Calculated properties

DFT-r2SCAN predicts that Mo4Sc (space group I4/m, #87) has a formation energy relative to the convex hull of 54 meV per atom, an atomization energy per atom of 5.26 eV per atom, a density of states at the Fermi energy of 0.82 per eV per atom, an unenhanced Sommerfeld coefficient γ of 9.65 mJ/(mol K²) and a ρ of 8.67 g cm⁻³.